First-principles data

## rhombohedral Al5 As2 Sb3 in R-3m, #166
r²SCAN results
volume of the unit cell (hexagonal axes): 639.6 Å³
number of formula units Z: 3
volume per atom: 21.32 Å³

## cubic ordered AgI0.75Br0.25 in Pm-3m, #221
vdW-DF2 results
unit cell volume (8 atoms): 253.9 Å³

## YNiSi3 in Cmmm
HSE06+D3 results
unit cell volume (20 atoms): 308.6 Å³

## MgZnO2 in P3m1
r²SCAN results
cell volume (4 atoms): 47.24 Å³

## orthorhombic Hf1 Nb1 O4 in Cmmm, #65
GGA-PBE results
unit-cell volume: 148.7 Å³
number of atoms in the cell: 12

## rhombohedral B1 Pt1 Tc1 in R-3m, #166
GGA-PBEsol results
volume of the conventional unit cell (hexagonal axes, 18 atoms): 212.2 Å³
volume per atom: 11.79 Å³

## monoclinic As3 Ga2 In2 P1 in Pm, #6
PET-OMat-S (machine-learned potential) results
cell volume V: 206.1 Å³
number of formula units Z: 1

## hexagonal As1 Pd1 Zn1 in P-62m, #189
r²SCAN results
cell volume: 149.3 Å³
number of formula units Z: 3
volume per atom: 16.59 Å³

## hexagonal Ba1 Li1 Sb1 in P-6m2, #187
rev-vdW-DF2 results
unit cell volume: 96.13 Å³
number of atoms in the cell: 3

## monoclinic Cd7 Hg1 S6 Se2 in Cm, #8
Stillinger-Weber (force field) results
unit cell volume (32 atoms): 818.0 Å³

## tetragonal Cr7 Ir1 in P4/mmm, #123
GGA-PBEsol results
remark: doubtful
conventional cell volume: 93.28 Å³
number of formula units Z: 1

## orthorhombic Br1 Cs1 F4 in Immm, #71
r²SCAN results
unit cell volume (24 atoms): 471.8 Å³

## Rb2BaOsO6 in C2/m
r²SCAN results
volume of the conventional unit cell (20 atoms): 352.4 Å³

## hexagonal Li2 Pd1 Pt1 in P-6m2, #187
optB86b-vdW results
unit-cell volume (4 atoms): 54.84 Å³

## orthorhombic Pb2 Se1 Sn2 Te3 in Cmmm, #65
r²SCAN results
volume of the conventional unit cell: 517.8 Å³
number of atoms in the cell: 16

## hashemite (BaCrO4)
PBE0 results
unit cell volume: 373.7 Å³
number of atoms in the cell: 24

## rhombohedral Ag1 Ga1 O2 in R3m, #160
GGA-PBEsol results
unit cell volume (hexagonal axes, Z = 3): 138.7 Å³

## orthorhombic Cu6 Ge1 In1 in Pmm2, #25
r2SCAN+rVV10 results
cell volume (Z = 1): 103.4 Å³

## orthorhombic Al5 La1 Ni2 in Immm, #71
r²SCAN results
cell volume V (Z = 2): 271.7 Å³

## rhombohedral B6 Br1 K3 O10 in R3m, #160
revTPSS results
unit cell volume (hexagonal axes, 60 atoms): 804.6 Å³

## CeGeO4 in I41/amd
HSE results
unit cell volume (Z = 4): 320.4 Å³
volume per atom: 13.35 Å³

## monoclinic Ca2 N4 Pu1 Sc1 in P2/m, #10
r²SCAN results
volume of the conventional unit cell: 110.6 Å³
number of atoms in the cell: 8

## orthorhombic As3 Eu1 Ni5 in Cmcm, #63
r²SCAN results
unit cell volume: 527.8 Å³
number of formula units Z: 4
volume per atom: 14.66 Å³

## tetragonal Be2 Cu1 Ga1 Se4 in I-4, #82
r2SCAN+rVV10 results
conventional cell volume (Z = 2): 305.8 Å³

## LaMn2AlGaC in P4mm
MS-PBEl results
conventional cell volume (6 atoms): 90.38 Å³
volume per atom: 15.06 Å³

## rhombohedral I6 Li1 Na1 Sn2 in R3, #146
r²SCAN results
unit-cell volume (hexagonal axes): 1171 Å³
number of atoms in the cell: 30

## rhombohedral N8 Sn3 Zr3 in R3, #146
GGA-PBE results
volume of the unit cell (hexagonal axes): 666.9 Å³
number of atoms in the cell: 42

## NiAu2Sb6 in P-31m
PET-OMat-S (machine-learned potential) results
unit cell volume: 227.1 Å³
number of formula units Z: 1
volume per atom: 25.24 Å³

## rhombohedral Bi1 S6 Sb3 in R3m, #160
PBE+D3(BJ) results
unit cell volume (hexagonal axes, Z = 3): 721.6 Å³

## tetragonal Au1 Cu4 in I4/mmm, #139
GGA-PBEsol results
cell volume V (Z = 2): 125.1 Å³

## Fe4Co4Rh in P4/mbm
r²SCAN results
unit cell volume: 426.6 Å³
number of formula units Z: 4
volume per atom: 11.85 Å³

## tetragonal Ca1 Ge2 Pt2 in P4/nmm, #129
r²SCAN results
conventional cell volume: 187.8 Å³
number of formula units Z: 2
volume per atom: 18.78 Å³